Computed values

At the DFT (r2SCAN) level, the (100) surface of Ta2MoIr in P42/mmc (remark: on the Ta side of (100), next to Ta) shows a dissociative adsorption barrier of gas-phase CH4 (r2SCAN) of 0.363 eV, a r2SCAN E_act for CH4_ads dissociation of 0.52 eV and a r2SCAN TS energy for CH4 dissociation relative to the gas-phase molecule and clean surface of 0.36 eV.

According to DFT (r2SCAN), the (20-1) surface of Ge3As2P in C2/m (remark: on (20−1), nearest to P) has a dissociative adsorption barrier of gas-phase CH4 (r2SCAN) of 3.149 eV and a r2SCAN TS energy for CH4 dissociation relative to the gas-phase molecule and clean surface of 3.15 eV.